Calculated properties

r2SCAN gives MgCd7S5Se3 (P3m1) a cell volume V (16 atoms) of 422.6 Å³ and a volume per atom of 26.41 Å³.
r2SCAN predicts that Hf4BN3 (Cmcm) has a cell volume V (Z = 4) of 380.8 Å³ and a volume per atom of 11.90 Å³.
PBE0 predicts that PbCrO4 (P21/c) has a unit cell volume (24 atoms) of 363.4 Å³.
PBE+D3(BJ) gives SnPtS4 (P2/m) a cell volume V (6 atoms) of 120.2 Å³.
rev-vdW-DF2 gives 3R-NbS2 a volume of the conventional unit cell (hexagonal axes) of 172.5 Å³, a number of formula units Z of 3 and a volume per atom of 19.16 Å³.
CHGNet 0.3.0 (machine-learned potential) gives Hf3TiS8 (I-42m) a unit cell volume of 476.3 Å³ and a number of formula units Z of 2.
r2SCAN predicts that GaRuO4 (P21/c) has a volume of the unit cell (Z = 2) of 124.0 Å³.
MACE-MPA-0 (machine-learned potential) predicts that double perovskite Sr2AlTaO6 (Fm-3m) has a cell volume (Z = 4) of 485.8 Å³.
PBEsol gives CuAl (Cmme) a volume of the unit cell of 210.1 Å³ and a number of atoms in the cell of 16.
r2SCAN gives K2PdC2 (P-3m1) a volume of the unit cell of 119.3 Å³ and a number of formula units Z of 1.
Stillinger-Weber (force field) predicts that Hg4Se3Te (Cm) has a unit cell volume of 471.5 Å³, a number of formula units Z of 2 and a volume per atom of 29.47 Å³.
r2SCAN gives YPdAl3 (Pnma) a volume of the conventional unit cell of 375.4 Å³ and a number of atoms in the cell of 20.
r2SCAN+U gives K3PuO4(OH)2·2H2O (P21/c) a cell volume (Z = 2) of 434.2 Å³.
SCAN predicts that ZrAl2 (P6/mmm) has a conventional cell volume of 53.69 Å³ and a number of formula units Z of 1.
optB88-vdW predicts that Cd2Zn2S3Te (P3m1) has a cell volume V (8 atoms) of 203.1 Å³ and a volume per atom of 25.39 Å³.
r2SCAN gives NaAcAlNbO6 (R3) a conventional cell volume (hexagonal axes, 30 atoms) of 353.7 Å³ and a volume per atom of 11.79 Å³.